| Compound | Symmetry | Functional | Result |
|---|---|---|---|
| monoclinic Y₂CrN | #12 | r²SCAN | cell volume (Z = 2) 163.9 Å³ |
| K2CuI | Cmcm | r2SCAN+D3(BJ) | unit cell volume (16 atoms) 605.2 Å³ |
| orthorhombic La₅Ni | #63 | r²SCAN | conventional cell volume (24 atoms) 785.8 Å³ |
| CaSiSe3 | Pm-3m | r²SCAN | cell volume V (5 atoms) 117.2 Å³ |
| orthorhombic Cu₂CdGeS₄ | #39 | PET-MAD-S 1.6 (machine-learned potential) | volume of the unit cell 634.4 Å³; number of atoms in the cell 32 |
| Mo2Ru3Co | Cm | GGA-PBEsol | unit cell volume 161.9 Å³; number of formula units Z 2 |
| tetragonal CuRuO₄ | #88 | r2SCAN+U+rVV10 | cell volume V 273.1 Å³; number of formula units Z 4 |
| InGaS2 | Pmn21 | r2SCAN+rVV10 | volume of the conventional unit cell 175.8 Å³; number of formula units Z 2 |
| rhombohedral Mn₄GaGe₃ | #146 | GGA-PBEsol | unit-cell volume (hexagonal axes, Z = 3) 306.7 Å³ |
| tetragonal Sr₂IrH₅ | #129 | GGA-PBE | unit cell volume (Z = 2) 225.4 Å³; volume per atom 14.09 Å³ |
| monoclinic Mg₃Zn₃S₂Se₄ | #8 | PET-MAD-S 1.6 (machine-learned potential) | unit cell volume 559.2 Å³; number of formula units Z 2 |
| monoclinic Sc₂Ni₂Zn | #15 | r²SCAN | volume of the unit cell (Z = 4) 314.0 Å³ |
| tetragonal Rb₂ZnSnTe₄ | #121 | HSE06 | cell volume V (16 atoms) 583.5 Å³ |
| orthorhombic ZrTiGe₂ | #59 | GGA-PBEsol | cell volume 137.5 Å³; number of formula units Z 2; volume per atom 17.19 Å³ |
| tetragonal LuSc₃Ni₂Ga₂ | #107 | GGA-PBEsol | unit cell volume 276.6 Å³; number of atoms in the cell 16 |
| tetragonal LiNH₂ | - | r²SCAN | volume of the conventional unit cell (32 atoms) 250.6 Å³ |
| cubic Cs₂NaCmBr₆ | #225 | r2SCAN+rVV10 | unit-cell volume (40 atoms) 1450 Å³; volume per atom 36.24 Å³ |
| monoclinic Sr₂YbNbO₆ | #14 | revPBE+D3 | cell volume 278.2 Å³; number of formula units Z 2; volume per atom 13.91 Å³ |
| alpha-quartz BeF2 | P3121 | r²SCAN | cell volume V 100.5 Å³; number of atoms in the cell 9 |
| DyPtSb | F-43m | r²SCAN | unit cell volume 286.3 Å³; number of formula units Z 4 |
| monoclinic NaMgGeSe₃ | #12 | r2SCAN+rVV10 | conventional cell volume 575.3 Å³; number of atoms in the cell 24; volume per atom 23.97 Å³ |
| tetragonal WGeSi | #107 | PET-OMat-S (machine-learned potential) | unit-cell volume 87.20 Å³; number of formula units Z 2 |
| Pd7Zn3 | P4/mmm | LDA | cell volume (Z = 1) 136.0 Å³ |
| triclinic Sr₃Ge₂B₆O₁₆ | #2 | r²SCAN | volume of the unit cell (27 atoms) 295.6 Å³; volume per atom 10.95 Å³ |